First-principles data

1. C10H9I3N2 in P-1: r²SCAN+rVV10 mean C Bader volume 10.8 Å³, mean H Bader volume 5.5 Å³, mean N Bader volume 15.3 Å³, mean I Bader volume 46.3 Å³
2. Mg4Pd2Ga5 in P2/m: DFT-r2SCAN mean Mg Bader volume 6.2 Å³, mean Pd Bader volume 24.9 Å³, mean Ga Bader volume 23.6 Å³
3. Y5CSe4 in I4/mmm: DFT-r2SCAN mean Y Bader volume 15.8 Å³, mean C Bader volume 24.1 Å³, mean Se Bader volume 30.9 Å³
4. C15 HfZn2 in Fd-3m: DFT-r2SCAN mean Hf Bader volume 16.9 Å³, mean Zn Bader volume 15.7 Å³
5. Y4Pd in I-42d: DFT-r2SCAN mean Y Bader volume 27.7 Å³, mean Pd Bader volume 40.2 Å³
6. Ba2MgH6 in P-3m1: DFT-r2SCAN mean Ba Bader volume 25.4 Å³, mean Mg Bader volume 5.8 Å³, mean H Bader volume 11.7 Å³
7. Ba2AlGeP in P2_1/m: r²SCAN+rVV10 mean Ba Bader volume 30.6 Å³, mean Al Bader volume 14.1 Å³, mean Ge Bader volume 48.8 Å³, mean P Bader volume 37.8 Å³
8. VSb(SeO3)4 in P21/c: DFT-r2SCAN mean V Bader volume 7.8 Å³, mean Sb Bader volume 8.9 Å³, mean Se Bader volume 16.3 Å³, mean O Bader volume 15.2 Å³
9. Sr5Ca7 in Pmm2: DFT-r2SCAN mean Sr Bader volume 40.0 Å³, mean Ca Bader volume 53.7 Å³
10. C8H6CuN3 in P2_1/c: r²SCAN+rVV10 mean Cu Bader volume 15.8 Å³, mean C Bader volume 9.9 Å³, mean N Bader volume 12.9 Å³, mean H Bader volume 6.0 Å³
11. NaCrVF6 in P-31c: r²SCAN+U mean Na Bader volume 8.3 Å³, mean Cr Bader volume 7.6 Å³, mean V Bader volume 10.8 Å³, mean F Bader volume 14.8 Å³
12. Sr5TaN5 in Pbcm: DFT-r2SCAN mean Sr Bader volume 19.0 Å³, mean Ta Bader volume 13.1 Å³, mean N Bader volume 20.5 Å³
13. ordered Rh2As0.5P0.5 in P4/mmm: DFT-r2SCAN mean Rh Bader volume 15.7 Å³, mean As Bader volume 13.1 Å³, mean P Bader volume 11.9 Å³
14. Sr3Ca12Al in P4/mmm: DFT-r2SCAN mean Sr Bader volume 32.4 Å³, mean Ca Bader volume 42.4 Å³, mean Al Bader volume 72.5 Å³
15. LaYCr2C3 in Cm: DFT-r2SCAN mean La Bader volume 20.6 Å³, mean Y Bader volume 15.4 Å³, mean Cr Bader volume 10.8 Å³, mean C Bader volume 14.5 Å³
16. Ta4Nb3Cr in P4/mmm: DFT-r2SCAN mean Ta Bader volume 18.2 Å³, mean Nb Bader volume 17.0 Å³, mean Cr Bader volume 14.2 Å³
17. GaSn2Ge in I-42d: DFT-r2SCAN mean Ga Bader volume 24.6 Å³, mean Sn Bader volume 31.5 Å³, mean Ge Bader volume 28.3 Å³
18. Li2AuSb in F-43m: DFT-r2SCAN mean Li Bader volume 3.8 Å³, mean Au Bader volume 30.3 Å³, mean Sb Bader volume 32.5 Å³
19. NbPd8 in I4/mmm: DFT-r2SCAN mean Nb Bader volume 12.2 Å³, mean Pd Bader volume 15.4 Å³
20. PdAgZn2 in P2/m: DFT-r2SCAN mean Pd Bader volume 17.2 Å³, mean Ag Bader volume 17.4 Å³, mean Zn Bader volume 12.2 Å³
21. LiAgNpCl6 in P-31c: r²SCAN+U mean Li Bader volume 3.7 Å³, mean Ag Bader volume 19.9 Å³, mean Np Bader volume 18.4 Å³, mean Cl Bader volume 30.6 Å³
22. Mn5Al8 in I-43m: DFT-r2SCAN mean Mn Bader volume 15.8 Å³, mean Al Bader volume 13.2 Å³
23. Pd4BiAs in C2/c: DFT-r2SCAN mean Pd Bader volume 17.0 Å³, mean Bi Bader volume 21.8 Å³, mean As Bader volume 15.7 Å³
24. Zr2Ni2In in Cmmm: DFT-r2SCAN mean Zr Bader volume 15.1 Å³, mean Ni Bader volume 16.1 Å³, mean In Bader volume 25.6 Å³